{"formula": "MnSe4TiZr", "sg": "Cm, monoclinic", "xc": "r²SCAN", "mean Mn Bader volume [Å³]": 12.2, "mean Zr Bader volume [Å³]": 13.7, "mean Ti Bader volume [Å³]": 11.0, "mean Se Bader volume [Å³]": 28.8}
{"formula": "AlO6PtTa", "sg": "P42nm, tetragonal", "case": "positive charge carriers (holes)", "xc": "HSE06 + SOC", "maximum power factor divided by relaxation time at 300 K [×10¹⁰ W/(m K² s)]": 16, "maximum power factor divided by relaxation time at 600 K [×10¹⁰ W/(m K² s)]": 25, "maximum power factor divided by relaxation time at 900 K [×10¹⁰ W/(m K² s)]": 26}
{"formula": "Bi5V2O12", "sg": "C2", "xc": "r²SCAN+U", "remark": "has imaginary modes", "most negative phonon frequency [cm^-1]": -65, "frequency of the highest phonon mode [cm^-1]": 744, "highest longitudinal-optic mode frequency at the Brillouin zone centre [cm^-1]": 742}
{"formula": "Al3BiIn3P5", "sg": "Cm, monoclinic", "xc": "HISS", "average electron effective mass [m₀]": 0.20}
{"formula": "NbTa3W", "sg": "C2/m, monoclinic", "xc": "r²SCAN", "modulus of rigidity [GPa]": 63.5, "Young's modulus [GPa]": 173, "Poisson ratio": 0.37, "density [g/cm^3]": 15.6, "inverse volume compressibility [GPa]": 216, "A_U": 0.07}
{"formula": "SbO2", "sg": "Pna21", "xc": "r²SCAN", "largest linear electro-optic coefficient [pm/V]": 1.83, "(n³r)_max [pm/V]": 20.3, "largest electro-optic n³r normalised to the permittivity along the field [pm/V]": 1.04}
{"formula": "Ca2Bi2O5", "sg": "P-1", "case": "electrons", "xc": "r²SCAN + SOC", "maximum power factor divided by relaxation time at 300 K [×10¹⁰ W/(m K² s)]": 4.0, "maximum power factor divided by relaxation time at 600 K [×10¹⁰ W/(m K² s)]": 3.3, "maximum power factor divided by relaxation time at 900 K [×10¹⁰ W/(m K² s)]": 3.0}
{"formula": "CoF6Sr", "sg": "R-3, rhombohedral", "xc": "r²SCAN+U", "EFG tensor eigenvalue V_zz for Sr [×10²¹ V/m²]": 1.48, "electric field gradient asymmetry η at the strontium nucleus": 0.00, "absolute value of eQV_zz/h at the strontium nucleus [MHz]": 10.9, "frequency of the uppermost Sr NQR line [MHz]": 1.82, "EFG tensor eigenvalue V_zz for Co [×10²¹ V/m²]": 14.6, "electric field gradient asymmetry η at the cobalt nucleus": 0.00}
{"formula": "C2CrCsO6", "sg": "R-3, rhombohedral", "case": "at T = 300 K", "xc": "r²SCAN+U", "lattice component of thermal conductivity (κ_l) [W/m·K]": 3.3, "κ_lat without phonon-isotope scattering [W/m·K]": 3.3, "lattice thermal conductivity including grain-boundary scattering (100 nm grains) [W/m·K]": 2.7, "thermal diffusivity of the lattice [mm²/s]": 1.8, "heat capacity at constant volume (C_v) [MJ/(m³ K)]": 1.87, "C_v-weighted anharmonic phonon linewidth as % of frequency": 2.1}
{"formula": "Au3Li3Mn2", "sg": "Pmmm, orthorhombic", "xc": "MACE-MPA-0 (machine-learned potential)", "remark": "not the ground state", "lowest q = 0 optical phonon frequency ν_opt (minus sign if imaginary) [cm^-1]": 14.22}
{"formula": "Ge2Ni2Y3", "sg": "Immm, orthorhombic", "xc": "r²SCAN", "spectral width of the hyperbolic regime [eV]": 0.00, "average interband ε₂ between 800 and 2500 nm": 32}
{"formula": "FeMnN2", "sg": "R3m, rhombohedral", "xc": "r²SCAN", "bulk modulus B_0 [GPa]": 158}